DFT results

At the r²SCAN+rVV10 level, monoclinic YTaF8 (space group P21/c) shows a volume of 12.6 Å³ per atom.
At the r²SCAN+rVV10 level, triclinic C28H16Cu2F8N2O10 (space group P-1) shows an energy above hull of 275 meV/atom, a cohesive energy of 5.20 eV/atom and a density of 2.08 g/cm³.
At the HSE06 level, the (11-20) face of hexagonal Ni6In2SnSb (space group P-6m2) (t_film = 8.3 Å) (remark: doubtful: it includes the strain energy of another functional's geometry) shows a surface energy of 1.21 J/m².
According to r²SCAN+U shifted to the HSE06 gap, monoclinic Cs2NaCrO4 (space group P21) has a refractive index at long wavelengths of 1.80, an electronic permittivity of 3.23, a refractive index at 589 nm of 1.87, a birefringence at long wavelengths of 0.027, a birefringence at 589 nm of 0.059 and an onset of direct absorption at 1 per μm of 2.51 eV.
According to r²SCAN+U, monoclinic NiVO4 (space group Cm) has an energy above hull of 136 meV/atom and a density of 4.86 g/cm³.
At the HSE06 level, cubic Cs3NaTe (space group Pm-3m) shows a volume of 81.9 Å³ per atom.
According to r²SCAN+U, ZnMnAsO6 (space group P-31c) has a theoretical whole band gap of the insulating spin of 3.09 eV.
According to HSE06, monoclinic K2SnZn2Te4 (space group C2/m) has a volume of 33.3 Å³ per atom.
According to r²SCAN+rVV10, triclinic C20H10O18Sm2 (space group P-1) has a formation energy of -1.04 eV per atom.
According to r²SCAN, tetragonal Sr2IrPtN (space group P4/mmm) has a colour CIELAB (L*) of 76, a colour CIELAB (a*) of 2, a colour CIELAB (b*) of -2 and a colour CIELAB (C*) of 3.
At the r²SCAN level, Y3IrO7 (space group P21/m) shows an energy above hull of 11 meV/atom, a cohesive energy of 6.51 eV/atom, a density of 6.76 g/cm³ and a formation energy with spin-orbit coupling of -2.946 eV/atom.
At the r²SCAN level, Li3YNp2Se6 (space group C2/m) shows a hole mass (along b) of 0.63 m_e, a hole mass (along a) of 0.66 m_e and a hole mass (normal to the ab plane) of 8.7 m_e.